Computed values

Task: estimate the r²SCAN+rVV10 result for CsCeTe2 (P6_3/mmc, #194).
Answer: E_coh per atom 4.21 eV/atom, density 5.22 g/cm3 and ΔEf with SOC -1.673 eV/atom

Task: estimate the r2SCAN result for Na2NpTaN4 (P2/m, #10).
Answer: E_coh per atom 5.30 eV/atom, density 8.17 g/cm3 and ΔEf with SOC -1.108 eV/atom

Q: What does r2SCAN give for Ce5Sn3 (I4/mcm, #140)?
A: The E_coh per atom is 4.45 eV/atom, the density is 7.01 g/cm3 and the ΔEf with SOC is -0.746 eV/atom.

Q: What does r²SCAN+rVV10 give for Yb2Te5O13 (P-1, #2)?
A: The E_coh per atom is 4.50 eV/atom, the density is 6.71 g/cm3 and the ΔEf with SOC is -1.796 eV/atom.

Task: estimate the r²SCAN+rVV10 result for NaLiNpSe3 (P2_1/m, #11).
Answer: E_coh per atom 4.14 eV/atom, density 5.78 g/cm3 and ΔEf with SOC -1.506 eV/atom

Q: What does AFQMC give for Al2SnSe (I-42d)?
A: The E_coh per atom is 3.622 eV/atom.

Q: What does r2SCAN give for La6In2N (Fm-3m)?
A: The E_coh per atom is 4.37 eV/atom and the density is 6.54 g/cm3.

Task: estimate the r²SCAN+rVV10 result for Cs4NpPu3Se8 (R-3m, #166).
Answer: E_coh per atom 4.36 eV/atom and density 6.56 g/cm3